DFT results

We ran DFT (r2SCAN) on TaMo2O6 [P42/mnm] and found that its elongation of the equilibrium crystal habit is 1.2, its degree of flatness of the equilibrium particle shape is 1, its relative area of the most exposed facet family in the Wulff construction is 39 %, its weighted surface energy of the Wulff shape is 1.39 J/m2, its formation energy of a 5 nm nanoparticle is -2.247 eV atom⁻¹ and its particle sphericity from the Wulff construction is 0.93.